Computed values

Calculations on Y3Rh2Ir intermetallic (P-3m1) with r²SCAN yield an energy above hull of 0.0 meV/atom, a cohesive energy of 5.95 eV/atom, a states at Fermi level of 0.42 per eV per atom, an unenhanced Sommerfeld coefficient of 5.94 mJ/(mol K²), a density of 9.24 g/cm³ and a formation energy with spin-orbit coupling of -0.875 eV/atom.
Calculations on MoCrFe intermetallic (R-3m) with r²SCAN yield an energy above hull of 230 meV/atom, a cohesive energy of 4.36 eV/atom, a states at Fermi level of 1.16 per eV per atom, an unenhanced Sommerfeld coefficient of 8.22 mJ/(mol K²) and a density of 8.76 g/cm³.
Calculations on the titanium tin sulfide TiSnS2 (R-3m) with r²SCAN yield an energy above hull of 35 meV/atom, a cohesive energy of 4.58 eV/atom, a states at Fermi level of 0.57 per eV per atom, an unenhanced Sommerfeld coefficient of 5.40 mJ/(mol K²), a density of 4.51 g/cm³ and a formation energy with spin-orbit coupling of -1.110 eV/atom.
Calculations on DyAu2Al2 intermetallic (P4/nmm) with r²SCAN (remark: 4f levels left out) yield an energy above hull of 0.0 meV/atom, a states at Fermi level of 0.40 per eV per atom, an unenhanced Sommerfeld coefficient of 4.65 mJ/(mol K²), a density of 10.46 g/cm³ and a formation energy with spin-orbit coupling of -0.784 eV/atom.
Calculations on AuH3SI3 (Pc) with r2SCAN+rVV10 yield an energy above hull of 0.0 meV/atom, a cohesive energy of 2.39 eV/atom, a states at Fermi level of 0.07 per eV per atom, an unenhanced Sommerfeld coefficient of 1.28 mJ/(mol K²), a density of 5.16 g/cm³ and a formation energy with spin-orbit coupling of -0.098 eV/atom.
With r2SCAN+rVV10, we obtain for InSb2Se (P2_1/m) an energy above hull of 71 meV/atom, a cohesive energy of 2.99 eV/atom, a states at Fermi level of 0.22 per eV per atom, an unenhanced Sommerfeld coefficient of 2.08 mJ/(mol K²), a density of 6.36 g/cm³ and a formation energy with spin-orbit coupling of -0.255 eV/atom.
Calculations on FeSb3 skutterudite with r²SCAN yield an energy above hull of 49 meV/atom, a cohesive energy of 3.03 eV/atom, a states at Fermi level of 0.16 per eV per atom, an unenhanced Sommerfeld coefficient of 1.56 mJ/(mol K²), a density of 7.18 g/cm³ and a formation energy with spin-orbit coupling of 0.052 eV/atom.
Calculations on the potassium vanadium bromide KV2Br8 (C2/m) with r2SCAN+U+rVV10 yield an energy above hull of 110 meV/atom, a states at Fermi level of 0.50 per eV per atom, an unenhanced Sommerfeld coefficient of 12.9 mJ/(mol K²) and a density of 3.36 g/cm³.